Calculated properties

CuZn3InS5 (P1, #1), V_Zn, on the 1a site, fractional coordinates 0.99, 0.4, 0.79 | r²SCAN with HSE06 band edges (remark: further charges may be stable) | zero phonon line (electron capture at charge -1) 1.39 eV | relaxation energy (electron capture at charge -1) 0.17 eV | mean phonon energy (electron capture at charge -1) 29 meV | lower bound on the Huang Rhys factor (electron capture at charge -1) 5.8 | classical barrier to nonradiative capture (electron capture at charge -1) 2.26 eV | emission peak if radiative (electron capture at charge -1) 1.23 eV
Y2W3Si4 (Pnma, #62) | r²SCAN | net magnetic moment 0.00 μB/atom
Ca8Pd (Fm-3m, #225) | HISS (remark: doubtful) | density of states within about 0.2 eV of the Fermi level 0.693 states/eV per atom | Poisson's ratio (Hill average) 0.266 | longitudinal speed of sound in a polycrystal 4.116 km/s | transverse speed of sound in a polycrystal 2.325 km/s | elastic Debye temperature 222.8 K
AcTc2O8Br (C2/m, #12) | r²SCAN | energy above hull 0.0 meV/atom | cohesive energy 5.32 eV/atom | density 3.94 g/cm³ | formation energy with spin-orbit coupling -1.979 eV/atom
RbScS2 (R-3m), (11-20) surface, 9.5 Å film | LDA | surface electron affinity 2.98 eV
K2Zr(BO3)2 (R-3m, #166), V_K | r²SCAN with HSE06 band edges (remark: further charges may be stable) | unpaired electrons (charge 0) 1 | unpaired electrons (charge -1) 0.00
TiRh (P4/mmm), +1.5% uniaxial strain along [001] | HSE12s | calculated band gap 0.00 eV; vs observed: unstrained TiRh (phase not stated): band gap = 0 eV (a metal, no gap)
Sc3GaB4 (Pmmm, #47) | r²SCAN | permittivity at 633 nm (ε1) 3.7 | permittivity at 633 nm (ε2) 11